Calculated properties

BaSrMgAsP in Cmc21, holes
functional: HSE06 + spin-orbit coupling
Seebeck coefficient at 600 K and a carrier concentration of 1e+18 cm⁻³: 589 μV/K
Seebeck coefficient at 600 K and a carrier concentration of 1e+19 cm⁻³: 394 μV/K
Seebeck coefficient at 600 K and a carrier concentration of 1e+20 cm⁻³: 220 μV/K
Seebeck coefficient at 600 K and a carrier concentration of 1e+21 cm⁻³: 91 μV/K

BaScS2F in #123, electrons as charge carriers
functional: HSE06 + spin-orbit coupling
Seebeck coefficient at 600 K and a carrier concentration of 1e+18 cm⁻³: -513 μV/K
Seebeck coefficient at 600 K and a carrier concentration of 1e+19 cm⁻³: -317 μV/K
Seebeck coefficient at 600 K and a carrier concentration of 1e+20 cm⁻³: -142 μV/K
Seebeck coefficient at 600 K and a carrier concentration of 1e+21 cm⁻³: -44 μV/K

YbMg2Sb2 in #164, electrons as charge carriers
functional: HSE06 + spin-orbit coupling
Seebeck coefficient at 600 K and a carrier concentration of 1e+18 cm⁻³: -561 μV/K
Seebeck coefficient at 600 K and a carrier concentration of 1e+19 cm⁻³: -367 μV/K
Seebeck coefficient at 600 K and a carrier concentration of 1e+20 cm⁻³: -183 μV/K
Seebeck coefficient at 600 K and a carrier concentration of 1e+21 cm⁻³: -58 μV/K

Ag3SbS3 (silver orthothioantimonite) in #14, electrons as charge carriers
functional: r2SCAN + spin-orbit coupling
Seebeck coefficient at 600 K and a carrier concentration of 1e+18 cm⁻³: -666 μV/K
Seebeck coefficient at 600 K and a carrier concentration of 1e+19 cm⁻³: -469 μV/K
Seebeck coefficient at 600 K and a carrier concentration of 1e+20 cm⁻³: -278 μV/K
Seebeck coefficient at 600 K and a carrier concentration of 1e+21 cm⁻³: -108 μV/K

SrTaF7 in #11, hole transport
functional: r2SCAN + spin-orbit coupling
remark: The holes are so heavy that they may hop rather than move in bands, which the calculation assumes
Seebeck coefficient at 600 K and a carrier concentration of 1e+18 cm⁻³: 813 μV/K
Seebeck coefficient at 600 K and a carrier concentration of 1e+19 cm⁻³: 615 μV/K
Seebeck coefficient at 600 K and a carrier concentration of 1e+20 cm⁻³: 418 μV/K
Seebeck coefficient at 600 K and a carrier concentration of 1e+21 cm⁻³: 227 μV/K

cubic double perovskite strontium zinc tungstate, electrons as charge carriers
functional: HSE06 + spin-orbit coupling
Seebeck coefficient at 600 K and a carrier concentration of 1e+18 cm⁻³: -799 μV/K
Seebeck coefficient at 600 K and a carrier concentration of 1e+19 cm⁻³: -601 μV/K
Seebeck coefficient at 600 K and a carrier concentration of 1e+20 cm⁻³: -403 μV/K
Seebeck coefficient at 600 K and a carrier concentration of 1e+21 cm⁻³: -208 μV/K

Zn3In2Te6 in R3, electrons
functional: HSE06 + spin-orbit coupling
Seebeck coefficient at 600 K and a carrier concentration of 1e+18 cm⁻³: -364 μV/K
Seebeck coefficient at 600 K and a carrier concentration of 1e+19 cm⁻³: -190 μV/K
Seebeck coefficient at 600 K and a carrier concentration of 1e+20 cm⁻³: -133 μV/K
Seebeck coefficient at 600 K and a carrier concentration of 1e+21 cm⁻³: -81 μV/K

BiGeTe3 in #162, electrons as charge carriers
functional: HSE06 + spin-orbit coupling
Seebeck coefficient at 600 K and a carrier concentration of 1e+18 cm⁻³: -130 μV/K
Seebeck coefficient at 600 K and a carrier concentration of 1e+19 cm⁻³: -145 μV/K
Seebeck coefficient at 600 K and a carrier concentration of 1e+20 cm⁻³: -96 μV/K

TaNbO5 in #9, electrons as charge carriers
functional: HSE06 + spin-orbit coupling
Seebeck coefficient at 600 K and a carrier concentration of 1e+18 cm⁻³: -642 μV/K
Seebeck coefficient at 600 K and a carrier concentration of 1e+19 cm⁻³: -444 μV/K
Seebeck coefficient at 600 K and a carrier concentration of 1e+20 cm⁻³: -253 μV/K
Seebeck coefficient at 600 K and a carrier concentration of 1e+21 cm⁻³: -102 μV/K

RbC4N5 in #14, hole transport
functional: HSE06 + spin-orbit coupling
remark: The holes are so heavy that they may hop rather than move in bands, which the calculation assumes
Seebeck coefficient at 600 K and a carrier concentration of 1e+18 cm⁻³: 776 μV/K
Seebeck coefficient at 600 K and a carrier concentration of 1e+19 cm⁻³: 578 μV/K
Seebeck coefficient at 600 K and a carrier concentration of 1e+20 cm⁻³: 379 μV/K
Seebeck coefficient at 600 K and a carrier concentration of 1e+21 cm⁻³: 178 μV/K

Mg2SnSiP4 in #82, hole transport
functional: HSE06 + spin-orbit coupling
Seebeck coefficient at 600 K and a carrier concentration of 1e+18 cm⁻³: 703 μV/K
Seebeck coefficient at 600 K and a carrier concentration of 1e+19 cm⁻³: 505 μV/K
Seebeck coefficient at 600 K and a carrier concentration of 1e+20 cm⁻³: 312 μV/K
Seebeck coefficient at 600 K and a carrier concentration of 1e+21 cm⁻³: 145 μV/K

Ta9VO25 in #82, electrons as charge carriers
functional: HSE06 + spin-orbit coupling
Seebeck coefficient at 600 K and a carrier concentration of 1e+18 cm⁻³: -648 μV/K
Seebeck coefficient at 600 K and a carrier concentration of 1e+19 cm⁻³: -450 μV/K
Seebeck coefficient at 600 K and a carrier concentration of 1e+20 cm⁻³: -250 μV/K
Seebeck coefficient at 600 K and a carrier concentration of 1e+21 cm⁻³: -67 μV/K

Sc4GeTe4 in C2/m, electrons
functional: r2SCAN + spin-orbit coupling
remark: The undoped crystal's own electrons and holes change the coefficient by 10 μV/K or more up to 10²⁰ per cm³ at 300 K, up to 10²¹ at 600 K and up to 10²¹ at 900 K, and the second set's often at heavier doping and lower temperature too. Those values hang on the overlap, and on giving electrons and holes the same relaxation time. r2SCAN can close a real gap. HSE06 gives these bands no gap
Seebeck coefficient at 600 K and a carrier concentration of 1e+18 cm⁻³: -31 μV/K
Seebeck coefficient at 600 K and a carrier concentration of 1e+19 cm⁻³: -32 μV/K
Seebeck coefficient at 600 K and a carrier concentration of 1e+20 cm⁻³: -35 μV/K
Seebeck coefficient at 600 K and a carrier concentration of 1e+21 cm⁻³: -37 μV/K

hexagonal lanthanum trihydroxide, hole transport
functional: HSE06 + spin-orbit coupling
Seebeck coefficient at 600 K and a carrier concentration of 1e+18 cm⁻³: 632 μV/K
Seebeck coefficient at 600 K and a carrier concentration of 1e+19 cm⁻³: 434 μV/K
Seebeck coefficient at 600 K and a carrier concentration of 1e+20 cm⁻³: 244 μV/K
Seebeck coefficient at 600 K and a carrier concentration of 1e+21 cm⁻³: 102 μV/K

Cu2ScGaO4 in #164, hole transport
functional: HSE06 + spin-orbit coupling
Seebeck coefficient at 600 K and a carrier concentration of 1e+18 cm⁻³: 849 μV/K
Seebeck coefficient at 600 K and a carrier concentration of 1e+19 cm⁻³: 650 μV/K
Seebeck coefficient at 600 K and a carrier concentration of 1e+20 cm⁻³: 452 μV/K
Seebeck coefficient at 600 K and a carrier concentration of 1e+21 cm⁻³: 252 μV/K

La3CuSiSe7 in #173, hole transport
functional: HSE06 + spin-orbit coupling
Seebeck coefficient at 600 K and a carrier concentration of 1e+18 cm⁻³: 617 μV/K
Seebeck coefficient at 600 K and a carrier concentration of 1e+19 cm⁻³: 420 μV/K
Seebeck coefficient at 600 K and a carrier concentration of 1e+20 cm⁻³: 232 μV/K
Seebeck coefficient at 600 K and a carrier concentration of 1e+21 cm⁻³: 69 μV/K

BaBeSiO4 in #8, electrons as charge carriers
functional: HSE06 + spin-orbit coupling
Seebeck coefficient at 600 K and a carrier concentration of 1e+18 cm⁻³: -493 μV/K
Seebeck coefficient at 600 K and a carrier concentration of 1e+19 cm⁻³: -297 μV/K
Seebeck coefficient at 600 K and a carrier concentration of 1e+20 cm⁻³: -123 μV/K

TlBS2 in #166, electrons as charge carriers
functional: r2SCAN + spin-orbit coupling
Seebeck coefficient at 600 K and a carrier concentration of 1e+18 cm⁻³: -649 μV/K
Seebeck coefficient at 600 K and a carrier concentration of 1e+19 cm⁻³: -450 μV/K
Seebeck coefficient at 600 K and a carrier concentration of 1e+20 cm⁻³: -251 μV/K
Seebeck coefficient at 600 K and a carrier concentration of 1e+21 cm⁻³: -50 μV/K

BaCa2Sb2 in #164, electrons as charge carriers
functional: HSE06 + spin-orbit coupling
Seebeck coefficient at 600 K and a carrier concentration of 1e+18 cm⁻³: -613 μV/K
Seebeck coefficient at 600 K and a carrier concentration of 1e+19 cm⁻³: -415 μV/K
Seebeck coefficient at 600 K and a carrier concentration of 1e+20 cm⁻³: -223 μV/K
Seebeck coefficient at 600 K and a carrier concentration of 1e+21 cm⁻³: -71 μV/K

CaSnN2 in #166, hole transport
functional: HSE06 + spin-orbit coupling
Seebeck coefficient at 600 K and a carrier concentration of 1e+18 cm⁻³: 770 μV/K
Seebeck coefficient at 600 K and a carrier concentration of 1e+19 cm⁻³: 572 μV/K
Seebeck coefficient at 600 K and a carrier concentration of 1e+20 cm⁻³: 375 μV/K
Seebeck coefficient at 600 K and a carrier concentration of 1e+21 cm⁻³: 189 μV/K

RbZn4(BO3)3 in P2/c, holes
functional: HSE06 + spin-orbit coupling
Seebeck coefficient at 600 K and a carrier concentration of 1e+18 cm⁻³: 775 μV/K
Seebeck coefficient at 600 K and a carrier concentration of 1e+19 cm⁻³: 576 μV/K
Seebeck coefficient at 600 K and a carrier concentration of 1e+20 cm⁻³: 378 μV/K
Seebeck coefficient at 600 K and a carrier concentration of 1e+21 cm⁻³: 174 μV/K

Li2TaO3 in #12, electrons as charge carriers
functional: HSE06 + spin-orbit coupling
Seebeck coefficient at 600 K and a carrier concentration of 1e+18 cm⁻³: -718 μV/K
Seebeck coefficient at 600 K and a carrier concentration of 1e+19 cm⁻³: -520 μV/K
Seebeck coefficient at 600 K and a carrier concentration of 1e+20 cm⁻³: -323 μV/K
Seebeck coefficient at 600 K and a carrier concentration of 1e+21 cm⁻³: -135 μV/K

Sc2Pt3Si2 in #55, electrons as charge carriers
functional: r2SCAN + spin-orbit coupling
remark: The undoped crystal's own electrons and holes change the coefficient by 10 μV/K or more up to 10²¹ per cm³ at 300 K, up to 10²¹ at 600 K and up to 10²¹ at 900 K, and the second set's often at heavier doping and lower temperature too. Those values, of which some even have their sign reversed, hang on the overlap, and on giving electrons and holes the same relaxation time. HSE06 gives these bands no gap
Seebeck coefficient at 600 K and a carrier concentration of 1e+18 cm⁻³: 12 μV/K
Seebeck coefficient at 600 K and a carrier concentration of 1e+19 cm⁻³: 12 μV/K
Seebeck coefficient at 600 K and a carrier concentration of 1e+20 cm⁻³: 11 μV/K
Seebeck coefficient at 600 K and a carrier concentration of 1e+21 cm⁻³: 3 μV/K

half-Heusler ErNiSb in F-43m, holes
functional: r2SCAN + spin-orbit coupling
remark: The undoped crystal's own electrons and holes change the coefficient by 10 μV/K or more up to 10¹⁹ per cm³ at 600 K and up to 10²⁰ at 900 K, and the second set's often at heavier doping and lower temperature too. Those values hang on the gap, and on giving electrons and holes the same relaxation time. In the DFT code and without spin-orbit coupling, HSE06 gives these bands a gap of 0.42 eV
Seebeck coefficient at 600 K and a carrier concentration of 1e+18 cm⁻³: 118 μV/K
Seebeck coefficient at 600 K and a carrier concentration of 1e+19 cm⁻³: 312 μV/K
Seebeck coefficient at 600 K and a carrier concentration of 1e+20 cm⁻³: 192 μV/K
Seebeck coefficient at 600 K and a carrier concentration of 1e+21 cm⁻³: 62 μV/K

Hf2TeS6 in #12, electrons as charge carriers
functional: HSE06 + spin-orbit coupling
Seebeck coefficient at 600 K and a carrier concentration of 1e+18 cm⁻³: -585 μV/K
Seebeck coefficient at 600 K and a carrier concentration of 1e+19 cm⁻³: -386 μV/K
Seebeck coefficient at 600 K and a carrier concentration of 1e+20 cm⁻³: -193 μV/K
Seebeck coefficient at 600 K and a carrier concentration of 1e+21 cm⁻³: -81 μV/K

Mg5ZnO6 in C2/m, electrons
functional: HSE06 + spin-orbit coupling
Seebeck coefficient at 600 K and a carrier concentration of 1e+18 cm⁻³: -447 μV/K
Seebeck coefficient at 600 K and a carrier concentration of 1e+19 cm⁻³: -253 μV/K
Seebeck coefficient at 600 K and a carrier concentration of 1e+20 cm⁻³: -93 μV/K

SrB4O6F2 in P-1, holes
functional: HSE06 + spin-orbit coupling
remark: The holes are so heavy that they may hop rather than move in bands, which the calculation assumes
Seebeck coefficient at 600 K and a carrier concentration of 1e+18 cm⁻³: 834 μV/K
Seebeck coefficient at 600 K and a carrier concentration of 1e+19 cm⁻³: 636 μV/K
Seebeck coefficient at 600 K and a carrier concentration of 1e+20 cm⁻³: 437 μV/K
Seebeck coefficient at 600 K and a carrier concentration of 1e+21 cm⁻³: 235 μV/K

ZrP2 (zirconium diphosphide) in #62, hole transport
functional: HSE06 + spin-orbit coupling
Seebeck coefficient at 600 K and a carrier concentration of 1e+18 cm⁻³: -4 μV/K
Seebeck coefficient at 600 K and a carrier concentration of 1e+19 cm⁻³: -4 μV/K
Seebeck coefficient at 600 K and a carrier concentration of 1e+21 cm⁻³: 0 μV/K

Al2SnO5 in #63, hole transport
functional: r2SCAN + spin-orbit coupling
Seebeck coefficient at 600 K and a carrier concentration of 1e+18 cm⁻³: 846 μV/K
Seebeck coefficient at 600 K and a carrier concentration of 1e+19 cm⁻³: 648 μV/K
Seebeck coefficient at 600 K and a carrier concentration of 1e+20 cm⁻³: 450 μV/K
Seebeck coefficient at 600 K and a carrier concentration of 1e+21 cm⁻³: 253 μV/K

Ba2Ca(PO4)2 in #12, hole transport
functional: r2SCAN + spin-orbit coupling
remark: The holes are so heavy that they may hop rather than move in bands, which the calculation assumes
Seebeck coefficient at 600 K and a carrier concentration of 1e+18 cm⁻³: 806 μV/K
Seebeck coefficient at 600 K and a carrier concentration of 1e+19 cm⁻³: 608 μV/K
Seebeck coefficient at 600 K and a carrier concentration of 1e+20 cm⁻³: 409 μV/K
Seebeck coefficient at 600 K and a carrier concentration of 1e+21 cm⁻³: 212 μV/K

monoclinic BaBiO3 in C2/m, electrons
functional: HSE06 + spin-orbit coupling
Seebeck coefficient at 600 K and a carrier concentration of 1e+18 cm⁻³: -436 μV/K
Seebeck coefficient at 600 K and a carrier concentration of 1e+19 cm⁻³: -280 μV/K
Seebeck coefficient at 600 K and a carrier concentration of 1e+20 cm⁻³: -130 μV/K

Sr3GeO in #74, hole transport
functional: r2SCAN + spin-orbit coupling
remark: The undoped crystal's own electrons and holes change the coefficient by 10 μV/K or more up to 10¹⁸ per cm³ at 600 K and up to 10¹⁹ at 900 K, and the second set's often at heavier doping and lower temperature too. Those values hang on the gap, and on giving electrons and holes the same relaxation time. r2SCAN usually makes a gap too narrow. HSE06 gives these bands a gap of 0.56 eV
Seebeck coefficient at 600 K and a carrier concentration of 1e+18 cm⁻³: 373 μV/K
Seebeck coefficient at 600 K and a carrier concentration of 1e+19 cm⁻³: 284 μV/K
Seebeck coefficient at 600 K and a carrier concentration of 1e+20 cm⁻³: 140 μV/K
Seebeck coefficient at 600 K and a carrier concentration of 1e+21 cm⁻³: 52 μV/K